Simulation summary

Formula  Space group  Method  Remark  Result
La5Ga2  #72  GGA-PBEsol  -  unit-cell volume 800.3 Å³; number of atoms in the cell 28
Cs2GeTe4  #62  r²SCAN  -  volume of the conventional unit cell (Z = 4) 1166 Å³
MgZnTe2  P3m1  r²SCAN  -  conventional cell volume 248.9 Å³; number of formula units Z 2
Cd4SSeTe2  #8  Stillinger-Weber (force field)  -  cell volume V 478.9 Å³; number of formula units Z 2
TaAsO5  #129  r2SCAN+rVV10  -  cell volume V 177.0 Å³; number of atoms in the cell 14
In2AuCoSb2  R-3m  r²SCAN  -  cell volume V (hexagonal axes) 402.3 Å³; number of formula units Z 3
LiNbS3  #161  GGA-PBE  -  cell volume V (hexagonal axes, Z = 6) 588.6 Å³; volume per atom 19.62 Å³
CaHfPt2Sn  I-4m2  r²SCAN  -  unit cell volume 219.1 Å³; number of atoms in the cell 10
Ba4PbTi5O15  P4/mmm  GGA-PBE  -  volume of the unit cell (25 atoms) 322.7 Å³; volume per atom 12.91 Å³
hcp Pt  P63/mmc  GFN1-xTB (tight binding)  doubtful: it relaxed to a cell whose proportions differ from the given one's by over 8%  cell volume V 35.27 Å³; number of atoms in the cell 2; volume per atom 17.64 Å³
ordered In0.8Al0.2As0.8Sb0.2  #160  GGA-PBEsol  -  unit cell volume (hexagonal axes, 30 atoms) 848.9 Å³
CoAu3  #221  PET-OMat-S (machine-learned potential)  not the ground state  cell volume 66.16 Å³; number of formula units Z 1
TaVS5  #10  GGA-PBEsol  -  volume of the conventional unit cell (14 atoms) 274.7 Å³
Ra3Ir2H12  #164  r²SCAN  -  cell volume 249.4 Å³; number of formula units Z 1; volume per atom 14.67 Å³
MnNi3  #139  r²SCAN  doubtful  conventional cell volume (16 atoms) 179.3 Å³
CsCl-type ZrCu  -  GGA-PBE  -  volume of the unit cell 35.04 Å³; number of formula units Z 1
Cu2Se  Pn-3m  GGA-PBE  -  unit cell volume 143.0 Å³; number of atoms in the cell 6
NbC (niobium carbide)  #194  PET-OMAD-S (machine-learned potential)  -  unit cell volume (8 atoms) 89.99 Å³
Mg3MoO6  #148  vdW-DF-cx  -  unit cell volume (hexagonal axes, Z = 6) 655.2 Å³
K2AgLiTeSe  #24  r²SCAN  -  cell volume V (24 atoms) 672.9 Å³
TaFeP  #62  GGA-PBEsol  -  unit cell volume (12 atoms) 149.2 Å³
Zn2PdCl6  #15  r2SCAN+rVV10  -  unit cell volume 849.6 Å³; number of formula units Z 4; volume per atom 23.60 Å³
Ru  Fm-3m  GFN1-xTB (tight binding)  -  volume of the unit cell (4 atoms) 56.27 Å³
Y3CdAlS7  #173  GGA-PBEsol  -  volume of the unit cell 490.2 Å³; number of formula units Z 2; volume per atom 20.43 Å³
LiCaFeF6  #163  r2SCANh  -  conventional cell volume 220.5 Å³; number of formula units Z 2
KBa2O  Cmme  r2SCAN+rVV10  -  unit cell volume (16 atoms) 874.2 Å³
ZrTiSiGe  #25  GGA-PBEsol  -  cell volume V 66.00 Å³; number of formula units Z 1; volume per atom 16.50 Å³
Zn2SeS  #115  GGA-PBE  -  conventional cell volume 87.37 Å³; number of formula units Z 1
Fe2RhAu5Al4  #139  GGA-PBEsol  -  unit cell volume 356.8 Å³; number of atoms in the cell 24
In6TeSe2S3  #156  rev-vdW-DF2  -  unit cell volume 349.9 Å³; number of formula units Z 1; volume per atom 29.16 Å³
Cu2GaBS4  #121  r²SCAN  -  cell volume V (Z = 2) 259.4 Å³
Mg3Cu8In  #160  r²SCAN  -  unit cell volume (hexagonal axes, Z = 3) 508.7 Å³; volume per atom 14.13 Å³